Simulation summary

r2SCAN predicts that Sr3Au2Al4 (C2/m) has a 4d-projected local density of states at the Fermi level per eV per strontium atom of 0.50, a 5d-projected local density of states at the Fermi level per eV per gold atom of 0.082 and a 3p-projected local density of states at the Fermi level per eV per aluminum atom of 0.53.

r2SCAN gives Zr3Cu2Zn7 (R-3m, No. 166) a 4d-projected local density of states at the Fermi level per eV per zirconium atom of 1.07, a 3d-projected local density of states at the Fermi level per eV per copper atom of 0.099 and a 3d-projected local density of states at the Fermi level per eV per zinc atom of 0.013.

r2SCAN predicts that SrLaNi2Ge4 (Amm2, No. 38) has a 4d-projected local density of states at the Fermi level per eV per strontium atom of 0.28, a 5d-projected local density of states at the Fermi level per eV per lanthanum atom of 0.48, a 4f-projected local density of states at the Fermi level per eV per lanthanum atom of 0.079, a 3d-projected local density of states at the Fermi level per eV per nickel atom of 0.55, a 4s-projected local density of states at the Fermi level per eV per germanium atom of 0.046 and a 4p-projected local density of states at the Fermi level per eV per germanium atom of 0.28.

r2SCAN predicts that Fe6Co2N (I4/mmm, No. 139) has a 3d-projected local density of states at the Fermi level per eV per iron atom of 0.39, a 3d-projected local density of states at the Fermi level per eV per cobalt atom of 0.20 and a 2p-projected local density of states at the Fermi level per eV per nitrogen atom of 0.27.

r2SCAN gives CaScZn2 (P4/mmm, No. 123) a 3d-projected local density of states at the Fermi level per eV per calcium atom of 0.37, a 3d-projected local density of states at the Fermi level per eV per scandium atom of 0.78 and a 3d-projected local density of states at the Fermi level per eV per zinc atom of 0.007.

r2SCAN predicts that ScAuSi (Pnma, No. 62) has a 3d-projected local density of states at the Fermi level per eV per scandium atom of 0.35, a 5d-projected local density of states at the Fermi level per eV per gold atom of 0.046 and a 3p-projected local density of states at the Fermi level per eV per silicon atom of 0.068.

r2SCAN gives MoCr2C (Cmcm) a 4d-projected local density of states at the Fermi level per eV per molybdenum atom of 0.55, a 3d-projected local density of states at the Fermi level per eV per chromium atom of 1.01 and a 2p-projected local density of states at the Fermi level per eV per carbon atom of 0.068.

r2SCAN predicts that SrCo5As3 (Cmcm) has a 4d-projected local density of states at the Fermi level per eV per strontium atom of 0.19, a 3d-projected local density of states at the Fermi level per eV per cobalt atom of 0.59, a 4s-projected local density of states at the Fermi level per eV per arsenic atom of 0.017 and a 4p-projected local density of states at the Fermi level per eV per arsenic atom of 0.17.

r2SCAN gives Nb2RuPd6 (C2/m, No. 12) a 4d-projected local density of states at the Fermi level per eV per niobium atom of 0.99, a 4d-projected local density of states at the Fermi level per eV per ruthenium atom of 1.18 and a 4d-projected local density of states at the Fermi level per eV per palladium atom of 0.39.

r2SCAN gives Sc5HfPd6 (Immm, No. 71) a 3d-projected local density of states at the Fermi level per eV per scandium atom of 0.77, a 5d-projected local density of states at the Fermi level per eV per hafnium atom of 0.87 and a 4d-projected local density of states at the Fermi level per eV per palladium atom of 0.21.

r2SCAN+rVV10 predicts that K2TlCeSe4 (P2/m, No. 10) has a 6s-projected local density of states at the Fermi level per eV per thallium atom of 0.43, a 6p-projected local density of states at the Fermi level per eV per thallium atom of 0.010, a 5d-projected local density of states at the Fermi level per eV per cerium atom of 0.16, a 4f-projected local density of states at the Fermi level per eV per cerium atom of 4.87 and a 4p-projected local density of states at the Fermi level per eV per selenium atom of 0.16.

r2SCAN+U gives Rb3Ag2FeF9 (P-3m1, No. 164) a 4d-projected local density of states at the Fermi level per eV per silver atom of 0.82, a 3d-projected local density of states at the Fermi level per eV per iron atom of 0.015 and a 2p-projected local density of states at the Fermi level per eV per fluorine atom of 0.11.

r2SCAN gives NiSn2 (Cmce) a 3d-projected local density of states at the Fermi level per eV per nickel atom of 0.44, a 5s-projected local density of states at the Fermi level per eV per tin atom of 0.11 and a 5p-projected local density of states at the Fermi level per eV per tin atom of 0.23.

r2SCAN gives NaBaRh4P4 (Cmmm, No. 65) a 5d-projected local density of states at the Fermi level per eV per barium atom of 0.38, a 4d-projected local density of states at the Fermi level per eV per rhodium atom of 0.40 and a 3p-projected local density of states at the Fermi level per eV per phosphorus atom of 0.27.

r2SCAN gives La8Rh5Ag (I-4) a 5d-projected local density of states at the Fermi level per eV per lanthanum atom of 0.30, a 4f-projected local density of states at the Fermi level per eV per lanthanum atom of 0.033, a 4d-projected local density of states at the Fermi level per eV per rhodium atom of 0.082 and a 4d-projected local density of states at the Fermi level per eV per silver atom of 0.019.

r2SCAN predicts that Cr3Pd12Au (P4/mmm, No. 123) has a 3d-projected local density of states at the Fermi level per eV per chromium atom of 1.73, a 4d-projected local density of states at the Fermi level per eV per palladium atom of 1.24 and a 5d-projected local density of states at the Fermi level per eV per gold atom of 0.33.